Simulation summary

Y₂Sc₃Pt₂ (C2/m, #12) by DFT (r2SCAN) → magnetic moment 0.3 Bohr magnetons per atom
CsTlVCl₆ (C2, #5) by r²SCAN+U+rVV10 → magnetic moment 0.1 Bohr magnetons per atom
CrZrSnO6 (P42nm) by r²SCAN+U → magnetic moment 0.0 Bohr magnetons per atom
HfZrFeSi₂ (C2/m, #12) by DFT (r2SCAN) → magnetic moment 0.0 Bohr magnetons per atom